{"formula": "CaTiIr2", "sg": "P4/mmm", "xc": "MS-PBEl", "remark": "doubtful", "mean Fermi velocity [10⁵ m/s]": 5.873}
{"formula": "Na4U3ZrN8", "sg": "R-3m", "xc": "r²SCAN", "electron mass (in the ab plane) [m_e]": 12}
{"formula": "IrTe6I3", "sg": "R-3c", "xc": "r²SCAN+rVV10", "lattice thermal conductivity in its best direction at 300 K by the Boltzmann equation in r2SCAN [W/(m K)]": 1.95}
{"formula": "TiRuTeO7", "sg": "P63mc", "xc": "r²SCAN+rVV10", "largest atomic moment [μB]": 1.13, "magnetisation [T]": 0.00, "lead of parallel spins over the best other order [meV per magnetic atom]": -25}